Simulation summary

Cs2Ti2S9 in R3 by r²SCAN+rVV10 → effective mass of conduction electrons within the a–b plane 16 mₑ, me* along c 1.1 mₑ
high-temperature barium germanate by DFT (r2SCAN) → me* along c 0.42 mₑ, me*[100] 0.43 mₑ, conduction-band effective mass along b 0.46 mₑ